Computed values

monoclinic Ta9W (P21/m) was studied in r²SCAN, where its mean Bader charge (Ta) equals 0.10 e and its mean Bader charge (W) equals -0.89 e.
Va_Ga-mediated B_Ga diffusion in zinc-blende GaP (q=-3) was studied in r²SCAN (remark: The lowest form's or the saddle's largest moves, in the smaller cell and then in HSE06, add up to over 0.8 Å, so HSE06's value is less sure), where its migration barrier (in all three dimensions) equals 3.16 eV and its top of the highest hop in which the guest moves equals 3.16 eV.
Within HSE06, the P 2p3/2 core level of FePO4 (Cmcm) is found to have a binding energy from the valence band top of 129.96 eV.
orthorhombic ZrPb (Cmcm) was studied in r²SCAN, where its density equals 9.976 g/cm³, its mean distance to the nearest neighbour equals 2.996 Å, its lattice constant a equals 4.207 Å, its lattice constant b equals 10.99 Å, its lattice constant c equals 4.296 Å and its mean distance from the Pb site to its 9 nearest neighbours equals 3.125 Å.